Calculated properties

Calculations on ScWN3 (space group R3c) with r2SCAN yield a total magnetic moment per formula unit of 0.00 μ_B.

With revPBE+D3, we obtain for Cu2NiSn (space group Fm-3m) a total magnetic moment per formula unit of 0.00 μ_B.

With MS-B86bl, we obtain for CoNi5 (space group P4/mmm) a total magnetic moment per formula unit of 5.28 μ_B.

Calculations on Cu2BaGeO4 (space group P-3m1) with PBEsol (remark: another spin order may be lower) yield a total magnetic moment per formula unit of 0.53 μ_B.